Calculated properties

## CuAuAl2O4 (P-6m2)
DFT-r2SCAN results
electron effective mass: 0.79 m₀

## NbMo5N3 (P3m1)
PET-OMAD-S (machine-learned potential) results
remark: without LO-TO splitting
highest Γ-point phonon frequency: 656 cm⁻¹

## Li2Ag(CO3)2 (P-1)
DFT-r2SCAN results
Ag 4d orbital occupancy per atom: 9.4
VBM-referenced center of mass of the occupied Ag 4d partial DOS: -2.93 eV
C 2p orbital occupancy per atom: 1.4
VBM-referenced center of mass of the occupied C 2p partial DOS: -6.62 eV
O 2p orbital occupancy per atom: 4.8
VBM-referenced center of mass of the occupied O 2p partial DOS: -3.81 eV

## Rb3KS2 (P-4m2), T/K = 300
r2SCAN+rVV10 results
frequency below which phonons contribute 50% of κL: 31 cm⁻¹
frequency below which phonons contribute 90% of κL: 66 cm⁻¹

## Ba4Au3Sn (Pmm2)
DFT-r2SCAN results
density of states at the Fermi energy: 0.65 per eV per atom

## PtP2O6F2 (P-3), T/K = 300
r2SCAN+rVV10 results
third- to second-order force ratio F3/F2 in percent at classical thermal displacements: 13
% of heat-carrying phonon scattering from 4ph processes: 17
tunnelling contribution as a percentage of thermal conductivity: 3

## Sr2HfNbS6 (P4/mmm)
HSE12s results
theoretical VBM–CBM gap: 0.00 eV

## anatase titanium dioxide, vacancy–vacancy complex (V_O–V_Ti)
DFT-HSE06 results
total magnetic moment in charge state -2: 0 μ_B

## Ca3Sc3Sn2TaO14 (P321)
DFT-HSE06 results
theoretical direct band gap: 4.704 eV

## UPb2TeO8 (P2_1/c), neutral missing oxygen atom (V_O) (site 3 of 4), 24-atom simulation cell
DFT-r2SCAN results
total spin magnetic moment of the cell: 2 μ_B
largest single-site spin moment (m_max): 0.825 μ_B

## Ce2Rh15Si7 (Pm-3m)
DFT-r2SCAN results
G: 65.5 GPa
Young's modulus E: 179 GPa
Poisson ratio: 0.37
crystal density: 9.71 g/cm^3
bulk modulus of elasticity: 222 GPa
elastic anisotropy (universal index): 0.04

## Y3Pd2AgIn3 (P-62m)
DFT-r2SCAN results
In 5s orbital occupancy per atom: 1.2
mean energy of the filled indium 5s states measured from the Fermi level: -5.80 eV
In 5p orbital occupancy per atom: 2.4
mean energy of the filled indium 5p states measured from the Fermi level: -2.29 eV

## Hf2NbZn6 (P6/mmm)
DFT-r2SCAN results
volume per atom: 16.1 Å³ per atom

## Zr4CoN2 (Cmcm)
DFT-r2SCAN results
average Bader volume per Zr atom: 14.3 Å3
average Bader volume per Co atom: 22.2 Å3
average Bader volume per N atom: 12.8 Å3

## molybdenum(VI) oxide (Pnma), mobile electrons
HSE06 + SOC results
Seebeck coefficient (1e+18 cm⁻³ doping, 900 K): -725 uV/K
Seebeck coefficient (1e+19 cm⁻³ doping, 900 K): -527 uV/K
Seebeck coefficient (1e+20 cm⁻³ doping, 900 K): -329 uV/K
Seebeck coefficient (1e+21 cm⁻³ doping, 900 K): -136 uV/K

## Ca3Cu4Si4 (Immm), (112) surface
DFT-r2SCAN results
E_surf: 1.17 J m⁻²

## CaZnSi (P6_3/mmc)
DFT-r2SCAN results
K0: 60 GPa

## MoPtGa (Cmmm)
DFT-r2SCAN results
crystal density: 13.09 g/cm^3
mean nearest-neighbour distance: 2.607 Å
lattice parameter along the a axis: 3.877 Å
b-axis lattice constant: 11.77 Å
unit-cell edge length c: 4.010 Å
average of the 12 shortest interatomic distances from the Ga site: 2.793 Å

## Ta6Mn5Fe (Immm)
DFT-r2SCAN results
elastic constant C44: 93.7 GPa
elastic constant C55: 154 GPa
elastic constant C66: 93.0 GPa

## La4MgSi3O13 (P6_3), T/K = 600
DFT-r2SCAN results
Λ_median of heat-carrying phonons: 6.7 nm
median heat-carrier speed: 2.8 km/s
median phonon lifetime (heat-carrying modes): 2.4 ps

## LaScSe2 (R3m)
r2SCAN+SOC results
formation energy: -2.00 eV atom⁻¹

## GeBiTe3 (P-31m), sheet, 2 layers
PET-MAD-S 1.6+D3(BJ) (machine-learned potential) results
energy of cleavage: 0.31 J m⁻²

## BaZnSi (P63/mmc)
DFT-r2SCAN results
rms group velocity of electrons at the Fermi energy: 4.64 10⁵ m/s
Drude plasma frequency for E ∥ a: 2.31 eV
intraband plasma frequency for b-axis polarisation: 2.31 eV
plasma frequency along the c axis: 1.20 eV

## MgLi2SiS4 (C2)
vdW-DF3-opt1 results
remark: doubtful: it includes the strain energy of another functional's geometry
E − E(I-42m ordering): -7.029 meV atom⁻¹

## HgSn2Se3 (I4/mmm)
SCAN results
formation energy: -0.27 eV atom⁻¹

## hexagonal Gd2O2S (P-3m1), at 300 K
DFT-r2SCAN results
lattice contribution to the thermal conductivity parallel to a: 16 W/m-K
κL along b: 16 W/m-K
c-axis lattice thermal conductivity: 11 W/m-K

## Sr5Ga2 (C2/c)
DFT-r2SCAN results
shortest Sr–Ga distance: 3.25 Å

## Bi2MgSe4 (R-3m), T/K = 300
r2SCAN+rVV10 results
lattice contribution to the thermal conductivity parallel to a: 2.6 W/m-K
κL along b: 2.6 W/m-K
c-axis lattice thermal conductivity: 0.80 W/m-K

## scandium vanadate (Cmcm), cobalt substitutional on scandium (Co_Sc)
r2SCAN with HSE06 band edges results
remark: further charges may be stable
number of unpaired electrons in the +2 charge state: 2
number of unpaired electrons in the +1 charge state: 1
number of unpaired electrons in the 0 charge state: 0.00
number of unpaired electrons in the -1 charge state: 3

## GaAl4 (I4/mmm)
DFT-r2SCAN results
reflectivity (450 nm): 92 %
reflectivity (550 nm): 90 %
reflectivity (633 nm): 89 %
reflectivity (650 nm): 88 %

## chalcopyrite cadmium germanium arsenide, germanium-on-cadmium antisite defect (Ge_Cd)
r2SCAN+rVV10 with HSE06 band edges results
remark: further charges may be stable
number of unpaired electrons in the +2 charge state: 0.00
number of unpaired electrons in the +1 charge state: 1

## NaLa2S3 (P-3m1), (0001) facet
DFT-r2SCAN results
E_surf: 0.48 J m⁻²